Simulation summary

Ti3NbRh4 (Pmma) / r2SCAN / electronic density of states at the Fermi level N(E_F) 0.89 per eV per atom
IrScH3 (No. 63) / r2SCAN / electronic density of states at the Fermi level N(E_F) 0.10 per eV per atom
Al8Cr4Er (No. 139) / r2SCAN / electronic density of states at the Fermi level N(E_F) 0.29 per eV per atom
In2Ga7Sn (Cmmm) / r2SCAN / electronic density of states at the Fermi level N(E_F) 0.39 per eV per atom
Ni8RuRh2 (C2/m) / r2SCAN / electronic density of states at the Fermi level N(E_F) 1.00 per eV per atom
CsTl2Bi (Pmmn) / r²SCAN+rVV10 / electronic density of states at the Fermi level N(E_F) 0.070 per eV per atom
In15Mg4Ca (No. 123) / r2SCAN / electronic density of states at the Fermi level N(E_F) 0.40 per eV per atom
Ir2AgO6 (No. 162) / r2SCAN / electronic density of states at the Fermi level N(E_F) 0.45 per eV per atom
Bi2Pd8Se (No. 71) / r2SCAN / electronic density of states at the Fermi level N(E_F) 0.53 per eV per atom
CrTlBrCl2 (No. 123) / r²SCAN+U+rVV10 / electronic density of states at the Fermi level N(E_F) 0.16 per eV per atom
Al12GaMg16 (No. 160) / r2SCAN / electronic density of states at the Fermi level N(E_F) 0.35 per eV per atom
RhAg2CaF8 (No. 10) / r2SCAN / electronic density of states at the Fermi level N(E_F) 0.28 per eV per atom
Ni6GaAs (P4/mmm) / r2SCAN / electronic density of states at the Fermi level N(E_F) 0.56 per eV per atom
HfInSe2 (No. 160) / r²SCAN+rVV10 / electronic density of states at the Fermi level N(E_F) 0.43 per eV per atom
Pt7Sb (No. 225) / r2SCAN / electronic density of states at the Fermi level N(E_F) 1.17 per eV per atom
Al2Ba (No. 191) / r2SCAN / electronic density of states at the Fermi level N(E_F) 0.60 per eV per atom
PtLiF6 (No. 148) / r2SCAN / electronic density of states at the Fermi level N(E_F) 0.54 per eV per atom
La3AsTe2 (No. 12) / r²SCAN+rVV10 / electronic density of states at the Fermi level N(E_F) 0.48 per eV per atom
Sn2Ga3RhSc3 (No. 189) / r2SCAN / electronic density of states at the Fermi level N(E_F) 0.28 per eV per atom
Al2Rh3Hf (No. 123) / r2SCAN / electronic density of states at the Fermi level N(E_F) 0.34 per eV per atom
Ir4ScCa2Ge3 (No. 115) / r2SCAN / electronic density of states at the Fermi level N(E_F) 0.39 per eV per atom
BiPd3Ca2 (No. 166) / r2SCAN / electronic density of states at the Fermi level N(E_F) 0.38 per eV per atom
Th5AsS4 (No. 71) / r2SCAN / electronic density of states at the Fermi level N(E_F) 0.62 per eV per atom
HgReTi2 (No. 123) / r2SCAN / electronic density of states at the Fermi level N(E_F) 0.67 per eV per atom
Ba4ONF2 (No. 10) / r2SCAN / electronic density of states at the Fermi level N(E_F) 0.25 per eV per atom
Pt3SrAs (No. 107) / r2SCAN / electronic density of states at the Fermi level N(E_F) 0.69 per eV per atom
MoFe4Ni (F-43m) / r2SCAN / electronic density of states at the Fermi level N(E_F) 0.79 per eV per atom
IrLa2 (No. 62) / r2SCAN / electronic density of states at the Fermi level N(E_F) 0.83 per eV per atom
Ca10Sb4O3 (I4/mmm) / r2SCAN / electronic density of states at the Fermi level N(E_F) 0.36 per eV per atom
Cu3Ni2La (No. 191) / r2SCAN / electronic density of states at the Fermi level N(E_F) 0.33 per eV per atom
Y3Fe2 (P4/mbm) / r2SCAN / electronic density of states at the Fermi level N(E_F) 1.04 per eV per atom
Ga2AuSc3 (No. 123) / r2SCAN / electronic density of states at the Fermi level N(E_F) 0.57 per eV per atom